NiAuGa (space group C2/m) | r2SCAN meta-GGA | computed VBM–CBM gap: 0.0 eV
Z-phase TaCrN, biaxially strained by -0.5% in the (100) plane | r2SCAN-L | computed VBM–CBM gap: 0.0 eV